Crystal & Symmetry & Functional & Result \\
\hline
Cu1 In2 & Amm2 & PET-OMAD-S (machine-learned potential) & volume of the conventional unit cell 256.7 Å³; number of formula units Z 4; volume per atom 21.39 Å³ \\
I1 La1 Pd1 & P$\bar{3}$m1 & hybrid DFT (HSE06) & conventional cell volume (Z = 2) 211.1 Å³ \\
Ta5 W3 & Im$\bar{3}$m & DFT (PBEsol) & volume of the conventional unit cell 268.6 Å³; number of atoms in the cell 16 \\
SrAl2TiO6 & P4/mmm & MACE-MPA-0 (machine-learned potential) & unit cell volume 101.3 Å³; number of atoms in the cell 10 \\